compound; space group; case; method; result
kesterite copper zinc tin sulphide; -; biaxially strained by +1.6% in the (110) plane; BEEF-vdW; "energy relative to the unstrained cell 3.703 meV/atom; mean in-plane stress, positive in tension 1.834 GPa"
auric chloride; P2_1/c, #14; -; r2SCAN+rVV10 shifted to the HSE06 gap; "refractive index at long wavelengths 2.21; electronic permittivity 4.88; refractive index at 589 nm 2.43; birefringence at long wavelengths 0.398; birefringence at 589 nm 0.507; onset of direct absorption at 1 per μm 2.63 eV"
Mn4ZnC2; Pnma, #62; elements: metals; r2SCAN; energy of the cheapest swap of two unlike atoms 2.09 eV
Zn2Ge2AsP3; C2, #5; -; r2SCAN; "strongest Raman line 254 cm-1; strongest Raman line percent of area 23; strongest Raman line efficiency 2300 ×10⁻⁹ per cm per sr; total Raman efficiency 10000 ×10⁻⁹ per cm per sr; mean electronic permittivity 11.15"
CuZn4(TeO3)4Cl2; P-1, #2; -; r2SCAN+U; Curie Weiss temperature -2.4 K
Hf3Pd4Bi4; I-42m; -; r2SCAN; "electrons per atom (filled shells, Hf 5d) 2.9; band centre from the valence band top (filled shells, Hf 5d) -2.47 eV; electrons per atom (filled shells, Pd 4d) 9.2; band centre from the valence band top (filled shells, Pd 4d) -3.86 eV; electrons per atom (filled shells, Bi 6s) 1.7; band centre from the valence band top (filled shells, Bi 6s) -11.32 eV"
CrRh3Pt2; Cmmm, #65; -; r2SCAN; "electrons per atom (filled shells, Cr 3d) 4.9; band centre from the Fermi level (filled shells, Cr 3d) -2.18 eV; electrons per atom (filled shells, Rh 4d) 8.2; band centre from the Fermi level (filled shells, Rh 4d) -2.84 eV; electrons per atom (filled shells, Pt 5d) 8.9; band centre from the Fermi level (filled shells, Pt 5d) -3.80 eV"
NbPt2S3Se3; Cm, #8; -; HSE06+D3(BJ); computed band gap 0.00 eV